DFT results

DFT-r2SCAN run on Ga2Sn3 (R-3c) finished: energy above hull = 215 meV/atom, cohesive energy = 2.88 eV/atom, states at Fermi level = 0.54 per eV per atom, unenhanced Sommerfeld coefficient = 6.40 mJ/(mol K²), density = 6.66 g/cm³, formation energy with spin-orbit coupling = 0.218 eV/atom
DFT-r2SCAN run on manganese cobalt zinc carbide (Mn2Co4Zn2C) (I4/mmm) finished: energy above hull = 100 meV/atom, cohesive energy = 4.01 eV/atom, states at Fermi level = 0.51 per eV per atom, unenhanced Sommerfeld coefficient = 10.89 mJ/(mol K²), density = 8.05 g/cm³
DFT-r2SCAN run on La-Co-Zn compound La3CoZn (C2/m) finished: energy above hull = 57 meV/atom, cohesive energy = 3.71 eV/atom, states at Fermi level = 0.68 per eV per atom, unenhanced Sommerfeld coefficient = 8.05 mJ/(mol K²), density = 6.73 g/cm³
DFT-r2SCAN run on Ba3Mg2Ag7 (R-3m) finished: energy above hull = 71 meV/atom, cohesive energy = 2.66 eV/atom, states at Fermi level = 0.40 per eV per atom, unenhanced Sommerfeld coefficient = 11.2 mJ/(mol K²), density = 6.72 g/cm³
DFT-r2SCAN run on Mg-Hf-Pt compound MgHfPt2 (P4/mmm) finished: energy above hull = 43 meV/atom, cohesive energy = 5.88 eV/atom, states at Fermi level = 0.45 per eV per atom, unenhanced Sommerfeld coefficient = 4.20 mJ/(mol K²), density = 14.22 g/cm³, formation energy with spin-orbit coupling = -0.998 eV/atom
DFT-r2SCAN run on strontium copper phosphide (Sr2Cu3P4) (Ibam) finished: energy above hull = 0.0 meV/atom, cohesive energy = 3.94 eV/atom, states at Fermi level = 0.24 per eV per atom, unenhanced Sommerfeld coefficient = 5.13 mJ/(mol K²), density = 4.94 g/cm³
DFT-r2SCAN run on Ca2AgIn7 (P-4m2) finished: energy above hull = 64 meV/atom, cohesive energy = 2.69 eV/atom, states at Fermi level = 0.20 per eV per atom, unenhanced Sommerfeld coefficient = 4.8 mJ/(mol K²), density = 6.16 g/cm³
DFT-r2SCAN run on Ti-Mn-Sn compound Ti6MnSn2 (P-62m) finished: energy above hull = 51 meV/atom, cohesive energy = 4.47 eV/atom, states at Fermi level = 0.64 per eV per atom, unenhanced Sommerfeld coefficient = 13.50 mJ/(mol K²), density = 6.06 g/cm³, formation energy with spin-orbit coupling = -0.260 eV/atom
DFT-r2SCAN run on sodium thallium rhodium fluoride (NaTlRhF6) (P42nm) finished: energy above hull = 68 meV/atom, cohesive energy = 3.65 eV/atom, states at Fermi level = 0.29 per eV per atom, unenhanced Sommerfeld coefficient = 6.12 mJ/(mol K²), density = 5.30 g/cm³, formation energy with spin-orbit coupling = -2.093 eV/atom
DFT-r2SCAN run on YNi4Ge2 (P42/mnm) finished: energy above hull = 28 meV/atom, cohesive energy = 4.87 eV/atom, states at Fermi level = 0.82 per eV per atom, unenhanced Sommerfeld coefficient = 13.51 mJ/(mol K²), density = 7.99 g/cm³
DFT-r2SCAN run on manganese germanide (Mn12Ge5) (R32) finished: energy above hull = 27 meV/atom, cohesive energy = 3.56 eV/atom, states at Fermi level = 0.62 per eV per atom, unenhanced Sommerfeld coefficient = 24.8 mJ/(mol K²), density = 6.78 g/cm³
DFT-r2SCAN run on Fe3Ni12Pt (P4/mmm) finished: energy above hull = 17 meV/atom, cohesive energy = 4.83 eV/atom, states at Fermi level = 0.74 per eV per atom, unenhanced Sommerfeld coefficient = 28.0 mJ/(mol K²), density = 9.96 g/cm³, formation energy with spin-orbit coupling = -0.110 eV/atom
DFT-r2SCAN run on Y4GePS2 (P2/m) finished: energy above hull = 12 meV/atom, cohesive energy = 5.64 eV/atom, states at Fermi level = 0.21 per eV per atom, unenhanced Sommerfeld coefficient = 3.92 mJ/(mol K²), density = 4.75 g/cm³
DFT-r2SCAN run on TaFe2Ru (F-43m) finished: energy above hull = 66 meV/atom, cohesive energy = 6.04 eV/atom, states at Fermi level = 0.28 per eV per atom, unenhanced Sommerfeld coefficient = 2.60 mJ/(mol K²), density = 11.88 g/cm³, formation energy with spin-orbit coupling = -0.155 eV/atom
DFT-r2SCAN run on Sr2AuIn2 (C2/m) finished: energy above hull = 68 meV/atom, cohesive energy = 3.00 eV/atom, states at Fermi level = 0.61 per eV per atom, unenhanced Sommerfeld coefficient = 7.20 mJ/(mol K²), density = 6.60 g/cm³, formation energy with spin-orbit coupling = -0.644 eV/atom
DFT-r2SCAN run on Sr-Ti-Pt-Al compound SrTiPt2Al (I-4m2) finished: energy above hull = 29 meV/atom, cohesive energy = 5.24 eV/atom, states at Fermi level = 1.00 per eV per atom, unenhanced Sommerfeld coefficient = 11.80 mJ/(mol K²), density = 9.07 g/cm³, formation energy with spin-orbit coupling = -0.952 eV/atom
DFT-r2SCAN run on hafnium zirconium nitride (Hf6Zr3N) (Cmc21) finished: energy above hull = 21 meV/atom, cohesive energy = 6.42 eV/atom, states at Fermi level = 0.64 per eV per atom, unenhanced Sommerfeld coefficient = 15.0 mJ/(mol K²), density = 10.84 g/cm³, formation energy with spin-orbit coupling = -0.418 eV/atom
DFT-r2SCAN run on AcRuSbO (P4/nmm) finished: energy above hull = 2 meV/atom, cohesive energy = 5.68 eV/atom, states at Fermi level = 0.24 per eV per atom, unenhanced Sommerfeld coefficient = 2.24 mJ/(mol K²), density = 8.98 g/cm³, formation energy with spin-orbit coupling = -1.875 eV/atom
DFT-r2SCAN run on V5Cu4Si4 (I4/m) finished: energy above hull = 58 meV/atom, cohesive energy = 4.79 eV/atom, states at Fermi level = 0.43 per eV per atom, unenhanced Sommerfeld coefficient = 13.1 mJ/(mol K²), density = 6.30 g/cm³
DFT-r2SCAN run on Y8Ge5Te (I-4) finished: energy above hull = 49 meV/atom, cohesive energy = 4.95 eV/atom, states at Fermi level = 0.55 per eV per atom, unenhanced Sommerfeld coefficient = 18.2 mJ/(mol K²), density = 5.66 g/cm³, formation energy with spin-orbit coupling = -1.046 eV/atom
r²SCAN+U run on bismuth cobalt rhodium oxide (Bi2CoRhO6) (P21/c) finished: energy above hull = 49 meV/atom, states at Fermi level = 0.25 per eV per atom, unenhanced Sommerfeld coefficient = 5.9 mJ/(mol K²), density = 9.16 g/cm³, formation energy with spin-orbit coupling = -1.133 eV/atom
DFT-r2SCAN run on Ba-Pt-Zn-Ga compound BaPtZn2Ga (Imm2) finished: energy above hull = 80 meV/atom, cohesive energy = 3.24 eV/atom, states at Fermi level = 0.43 per eV per atom, unenhanced Sommerfeld coefficient = 5.05 mJ/(mol K²), density = 8.23 g/cm³, formation energy with spin-orbit coupling = -0.522 eV/atom
DFT-r2SCAN run on europium vanadium oxide (Eu2V2O7) (C2/m) finished: energy above hull = 35 meV/atom, cohesive energy = 6.08 eV/atom, states at Fermi level = 0.32 per eV per atom, unenhanced Sommerfeld coefficient = 8.2 mJ/(mol K²), density = 5.00 g/cm³
DFT-r2SCAN run on zirconium molybdenum gallium carbide (Zr4Mo2Ga3C3) (C2/c) finished: energy above hull = 26 meV/atom, cohesive energy = 6.13 eV/atom, states at Fermi level = 0.32 per eV per atom, unenhanced Sommerfeld coefficient = 9.0 mJ/(mol K²), density = 7.26 g/cm³